## Zr53Cu20Ni16Ta11 glass (at.%)
r²SCAN results
remark: a learned potential made the glass; this method failed its lab check
total thermal conductivity at 300 K: 5.24 W/(m K)
electronic thermal conductivity at 300 K: 4.66 W/(m K)
vibrational thermal conductivity at 300 K: 0.57 W/(m K)

## amorphous Mo51Si49
r²SCAN results
remark: a learned potential made the glass; this method failed its lab check
total thermal conductivity at 300 K: 4.23 W/(m K)
electronic thermal conductivity at 300 K: 3.58 W/(m K)
vibrational thermal conductivity at 300 K: 0.65 W/(m K)